Calculations on Sr2Mg3Zn2 [C2/m] with r2SCAN yield a field gradient Vzz (Sr) of 4.33 ×10²¹ V/m², a field gradient's asymmetry (Sr) of 0.73, a quadrupole coupling size (Sr) of 31.9 MHz, a highest NQR line (Sr) of 5.08 MHz, a field gradient Vzz (Zn) of 2.17 ×10²¹ V/m² and a field gradient's asymmetry (Zn) of 0.76.

With r2SCAN, we obtain for LiAg₂GaF₆ [P2₁/c] a field gradient Vzz (Ga) of 0.174 ×10²¹ V/m², a field gradient's asymmetry (Ga) of 0.85, a quadrupole coupling size (Ga) of 0.720 MHz and a highest NQR line (Ga) of 0.401 MHz.

With r2SCAN, we obtain for NaSbO2F2 [P21/c] a field gradient Vzz (Na) of -0.73 ×10²¹ V/m², a field gradient's asymmetry (Na) of 0.49, a quadrupole coupling size (Na) of 1.83 MHz, a highest NQR line (Na) of 0.950 MHz, a field gradient Vzz (Sb) of -8.73 ×10²¹ V/m² and a field gradient's asymmetry (Sb) of 0.68.

With r2SCAN, we obtain for MgNi₉Ge₂ [P4/mmm] a field gradient Vzz (Mg) of 0.19 ×10²¹ V/m², a field gradient's asymmetry (Mg) of 0.00, a quadrupole coupling size (Mg) of 0.937 MHz, a highest NQR line (Mg) of 0.281 MHz and a field gradient Vzz (Ge) of -0.03 ×10²¹ V/m².

Calculations on Ba₂BiF₈ [Imm2] with r2SCAN yield a field gradient Vzz (Ba) of -4.44 ×10²¹ V/m², a field gradient's asymmetry (Ba) of 0.52, a quadrupole coupling size (Ba) of 25.4 MHz, a highest NQR line (Ba) of 13.2 MHz, a field gradient Vzz (Bi) of -15.2 ×10²¹ V/m² and a field gradient's asymmetry (Bi) of 0.69.

Calculations on La₂CrGa₆ [Fm3̄m] with r2SCAN yield a field gradient Vzz (La) of -0.29 ×10²¹ V/m², a field gradient's asymmetry (La) of 0.00, a quadrupole coupling size (La) of 1.43 MHz, a highest NQR line (La) of 0.307 MHz, a field gradient Vzz (Cr) of 0.53 ×10²¹ V/m² and a field gradient's asymmetry (Cr) of 0.00.

Calculations on NaCaNpCl₆ [P3̄1c] with r2SCAN+U yield a field gradient Vzz (Na) of 0.107 ×10²¹ V/m², a field gradient's asymmetry (Na) of 0.00, a quadrupole coupling size (Na) of 0.270 MHz, a highest NQR line (Na) of 0.135 MHz, a field gradient Vzz (Ca) of 0.81 ×10²¹ V/m² and a field gradient's asymmetry (Ca) of 0.00.

With r2SCAN, we obtain for ordered Mg₀.₇₅Cd₀.₂₅S [P4̄3m] a field gradient Vzz (Mg) of -0.28 ×10²¹ V/m², a field gradient's asymmetry (Mg) of 0.00, a quadrupole coupling size (Mg) of 1.32 MHz, a highest NQR line (Mg) of 0.397 MHz, a field gradient Vzz (Cd) of 0.00 ×10²¹ V/m² and a field gradient Vzz (S) of 3.11 ×10²¹ V/m².

With r2SCAN, we obtain for Ba₂Au₃ZnIn₄ [P4̄m2] a field gradient Vzz (Ba) of 3.62 ×10²¹ V/m², a field gradient's asymmetry (Ba) of 0.08, a quadrupole coupling size (Ba) of 20.6 MHz, a highest NQR line (Ba) of 10.3 MHz, a field gradient Vzz (Zn) of -2.20 ×10²¹ V/m² and a field gradient's asymmetry (Zn) of 0.00.

With r2SCAN, we obtain for Ba₂BiAmO₆ [C2/m] a field gradient Vzz (Ba) of -6.62 ×10²¹ V/m², a field gradient's asymmetry (Ba) of 0.65, a quadrupole coupling size (Ba) of 37.8 MHz, a highest NQR line (Ba) of 20.2 MHz, a field gradient Vzz (Bi) of -2.95 ×10²¹ V/m² and a field gradient's asymmetry (Bi) of 0.02.

With r2SCAN, we obtain for Zr₅NiSb₃ [P6₃/mcm] a field gradient Vzz (Ni) of 4.37 ×10²¹ V/m², a field gradient's asymmetry (Ni) of 0.00, a quadrupole coupling size (Ni) of 17.1 MHz, a highest NQR line (Ni) of 8.55 MHz, a field gradient Vzz (Sb) of 5.87 ×10²¹ V/m² and a field gradient's asymmetry (Sb) of 0.88.

Calculations on PrNi2B2C [I4/mmm] with r2SCAN yield a field gradient Vzz (Ni) of 3.35 ×10²¹ V/m², a field gradient's asymmetry (Ni) of 0.00, a quadrupole coupling size (Ni) of 13.1 MHz, a highest NQR line (Ni) of 6.56 MHz, a field gradient Vzz (B) of -1.22 ×10²¹ V/m² and a field gradient's asymmetry (B) of 0.00.

With r2SCAN, we obtain for MgMn₂FeC [P4/mmm] a field gradient Vzz (Mg) of -0.16 ×10²¹ V/m², a field gradient's asymmetry (Mg) of 0.14, a quadrupole coupling size (Mg) of 0.763 MHz, a highest NQR line (Mg) of 0.228 MHz, a field gradient Vzz (Mn) of -9.59 ×10²¹ V/m² and a field gradient's asymmetry (Mn) of 0.14.

Calculations on ordered Hf₀.₅Ti₁.₅Rh₃ [P2₁/m] with r2SCAN yield a field gradient Vzz (Hf) of -5.60 ×10²¹ V/m², a field gradient's asymmetry (Hf) of 0.01, a quadrupole coupling size (Hf) of 456 MHz and a highest NQR line (Hf) of 97.8 MHz.

Calculations on Ag₆ZnGa₅ [C2/m] with r2SCAN yield a field gradient Vzz (Zn) of -3.46 ×10²¹ V/m², a field gradient's asymmetry (Zn) of 0.58, a quadrupole coupling size (Zn) of 10.2 MHz and a highest NQR line (Zn) of 2.90 MHz.

With r2SCAN, we obtain for WNi₄Ru [Cmmm] a field gradient Vzz (W) of 2.24 ×10²¹ V/m², a field gradient's asymmetry (W) of 0.66, a field gradient Vzz (Ru) of -2.22 ×10²¹ V/m², a field gradient's asymmetry (Ru) of 0.05, a quadrupole coupling size (Ru) of 24.7 MHz and a highest NQR line (Ru) of 7.42 MHz.

With r2SCAN, we obtain for CaRh₂Ge₂ [P4/nmm] a field gradient Vzz (Ca) of 0.69 ×10²¹ V/m², a field gradient's asymmetry (Ca) of 0.00, a quadrupole coupling size (Ca) of 0.685 MHz and a highest NQR line (Ca) of 0.147 MHz.

Calculations on MgCo2Al3 [P4/mmm] with r2SCAN yield a field gradient Vzz (Mg) of 0.27 ×10²¹ V/m², a field gradient's asymmetry (Mg) of 0.00, a quadrupole coupling size (Mg) of 1.28 MHz, a highest NQR line (Mg) of 0.383 MHz, a field gradient Vzz (Co) of 0.62 ×10²¹ V/m² and a field gradient's asymmetry (Co) of 0.00.

With r2SCAN, we obtain for ScAu [P21/m] a field gradient Vzz (Sc) of 0.91 ×10²¹ V/m², a field gradient's asymmetry (Sc) of 0.52, a quadrupole coupling size (Sc) of 4.84 MHz and a highest NQR line (Sc) of 1.01 MHz.

Calculations on TlCuHgS₂ [P2/c] with r2SCAN+rVV10 yield a field gradient Vzz (Tl) of 3.96 ×10²¹ V/m², a field gradient Vzz (Cu) of -10.3 ×10²¹ V/m², a field gradient's asymmetry (Cu) of 0.13, a quadrupole coupling size (Cu) of 54.8 MHz and a highest NQR line (Cu) of 27.5 MHz.

Calculations on ErScS₃ [Pnma] with r2SCAN yield a field gradient Vzz (Sc) of -1.59 ×10²¹ V/m², a field gradient's asymmetry (Sc) of 0.37, a quadrupole coupling size (Sc) of 8.44 MHz and a highest NQR line (Sc) of 1.78 MHz.

Calculations on Mg₃RhAl₃Ge₂ [P6̄2m] with r2SCAN yield a field gradient Vzz (Mg) of -0.84 ×10²¹ V/m², a field gradient's asymmetry (Mg) of 0.17, a quadrupole coupling size (Mg) of 4.06 MHz, a highest NQR line (Mg) of 1.21 MHz, a field gradient Vzz (Rh) of 5.47 ×10²¹ V/m² and a field gradient's asymmetry (Rh) of 0.00.

With r2SCAN+rVV10, we obtain for Cr₂Te₂Se [R3̄m] a field gradient Vzz (Se) of 0.94 ×10²¹ V/m² and a field gradient's asymmetry (Se) of 0.00.

Calculations on CsThS₂F [P2₁/m] with r2SCAN+rVV10 yield a field gradient Vzz (Cs) of -2.09 ×10²¹ V/m², a field gradient's asymmetry (Cs) of 0.09, a quadrupole coupling size (Cs) of 0.174 MHz, a highest NQR line (Cs) of 0.037 MHz, a field gradient Vzz (Th) of 20.6 ×10²¹ V/m² and a field gradient's asymmetry (Th) of 0.33.